## MgScAu₄Al₂ in R3̄m, neutral Au(Sc), 32-atom simulation cell
GGA-PBEsol results
density of states within about 0.4 eV of the Fermi energy: 0.333 states/eV per atom